compound; symmetry; functional; result
Zr3Fe2Co; P4/mmm, no. 123; r2SCAN meta-GGA; "4d-projected electron count per Zr site in the occupied bands 3.2; zirconium 4d band centre (filled states only, Fermi level at zero) -2.15 eV; 3d-projected electron count per Fe site in the occupied bands 6.9; iron 3d band centre (filled states only, Fermi level at zero) -1.62 eV; 3d-projected electron count per Co site in the occupied bands 7.8; cobalt 3d band centre (filled states only, Fermi level at zero) -2.24 eV"
KGe2Te4; Cm, no. 8; r2SCAN+rVV10; "3p-projected electron count per K site in the occupied bands 6.0; normalized first moment of the occupied K 3p projected density of states about the VBM -13.67 eV; 4s-projected electron count per Ge site in the occupied bands 1.5; normalized first moment of the occupied Ge 4s projected density of states about the VBM -8.56 eV; 4p-projected electron count per Ge site in the occupied bands 2.4; 5s-projected electron count per Te site in the occupied bands 1.8"